First-principles data

| formula | space group | case | method | remark | result | experiment |
|---|---|---|---|---|---|---|
| americium(II) iodide (AmI2) | P21/c | - | r²SCAN+rVV10 | - | magnetisation 0.70 T | - |
| CaPt2O4 | P42/mmc | - | r²SCAN | - | magnetisation 0.068 T; spin polarisation at Fermi level -26 % | - |
| (110)-oriented TaMnAl surface | Cmcm | - | r²SCAN | - | surface energy 2.3 J/m² | - |
| Sb/GaSb (100) interface | - | - | r²SCAN with HSE06 band edges | this method failed a lab check: a barrier's change between two contacts on one III–V crystal; this method failed a lab check: a barrier's change between two nitrides or other such compounds on Si or Ge | electron barrier 0.239 eV; hole barrier 0.299 eV | Sb on GaSb: Schottky barrier for electrons = 0.42 eV (300 K, n-type, highest reported value) |
| Rb2K3InBr6 | C2/m | - | r²SCAN+rVV10 | - | electrons per atom (filled shells, In 5p) 0.8; electrons per atom (filled shells, Br 4p) 5.7; band centre from the valence band top (filled shells, Br 4p) -1.76 eV | - |
| NiPdSi2 | Pmc21 | - | r²SCAN+rVV10 | - | width of the hyperbolic range of photon energy 0.00 eV; chroma C* 1; lightness L* 75; redness a* -1; yellowness b* -1; least plasma energy over polarisations 4.29 eV | - |
| SrLi2Al3 | P6/mmm | - | HISS | - | lowest optical phonon at the zone centre (negative if imaginary) 113.4 cm⁻¹ | - |
| CsGaTe2 | C2/c | - | r²SCAN+rVV10 | - | bulk modulus 14 GPa | - |
| SnPbGe2 | Pmc21 | - | PBEsol | - | density of states within about 0.2 eV of the Fermi level 0.100 states/eV per atom | - |
| K2LiAsBr6 | R-3 | - | r²SCAN+rVV10 | - | electron mass (in the ab plane) 0.88 m_e; electron mass (along c) 0.54 m_e | - |
| orthorhombic lead(II) oxide | - | Bi_Pb, growth conditions giving the lowest defect formation energy | r²SCAN+rVV10 with HSE06 band edges | further charges may be stable | formation energy with Fermi level at valence band top (charge +1) -1.91 eV; formation energy with Fermi level at valence band top (charge -1) 4.08 eV; formation energy with Fermi level at valence band top (charge -2) 7.13 eV; formation energy with Fermi level at valence band top (charge -3) 9.96 eV | - |
| SrCo4As12 | Im-3 | - | r²SCAN | metallic, and in good metals electrons carry most of the heat | bulk over shear modulus 1.47; longitudinal sound speed 5.56 km/s; transverse sound speed 3.32 km/s; mean sound speed 3.68 km/s; Debye temperature 426 K; minimum lattice thermal conductivity 1.0 W/(m K) | - |
| DyCoH6 | R-3m | - | HSE06 | 4f levels left out | computed band gap 2.4 eV | - |
| GeSi4C4Sn | P3m1 | - | r²SCAN | - | lowest optical phonon at the zone centre (negative if imaginary) 61.45 cm⁻¹ | - |
| Ca6Nb34C39 | I4/m | - | r²SCAN | the magnetic order is undecided | largest atomic moment 0.03 μB; magnetisation 0.01 T; size of the spin polarisation at Fermi level 1 % | - |
| Pr3Si2O8Cl | C2/c | at 600 K | r²SCAN | - | frequency below which heat is carried in 100 nm grains (50%) 70 cm-1; frequency below which heat is carried in 100 nm grains (90%) 554 cm-1 | - |
| rubidium hexafluororuthenate(V) (RbRuF6) | R-3m | - | r²SCAN shifted to the HSE06 gap | - | refractive index at 589 nm (across c) 1.65; refractive index at 589 nm (along c) 1.66 | - |
| KMo3Se3 | P63/m | holes | r²SCAN with spin–orbit coupling | The undoped crystal's own electrons and holes change the coefficient by 10 μV/K or more up to 10²⁰ per cm³ at 300 K, up to 10²⁰ at 600 K and up to 10²⁰ at 900 K, and the second set's often at heavier doping and lower temperature too. Those values, of which some even have their sign reversed, hang on the overlap, and on giving electrons and holes the same relaxation time. r2SCAN can close a real gap. HSE06 gives these bands no gap | highest power factor over relaxation time (600 K) 0.71 ×10¹⁰ W/(m K² s); highest power factor over relaxation time (900 K) 0.032 ×10¹⁰ W/(m K² s) | - |
| C10H8CdN6S2 | Cmce | - | r²SCAN+rVV10 | - | mean electron mass 2.60 electron masses | - |
| IrNi5CuPd | Immm | - | MACE-MPA-0 (machine-learned potential) | - | bulk modulus 209 GPa | - |
| Li3HfV2S6 | C2/m | - | r²SCAN | - | mean electron mass 26.00 electron masses | - |
| C9H12N4S | P-1 | - | r²SCAN+rVV10 | - | volume 9 Å³ per atom | - |
| Sc2ZrRu3 | P-3m1 | - | r²SCAN | - | colour CIELAB (L*) 74; colour CIELAB (a*) -1; colour CIELAB (b*) 4; colour CIELAB (C*) 4 | - |
| film of β-Mo2N (001) on tetragonal MgF2 (100) | - | - | r²SCAN+rVV10 | - | shortest distance across 2.16 Å; interface dipole -0.444 eV | - |